| compound | space group | theory | MLIP harmonic C$_{V}$(298 K) [J/(mol K)] |
|---|---|---|---|
| tetragonal La$_{2}$Ge$_{2}$VN$_{5}$ | P$\bar{4}$2$_{1}$m, tetragonal | PET-MAD, harmonic, at constant volume, on a structure that the potential relaxed and DFT didn't | 193 |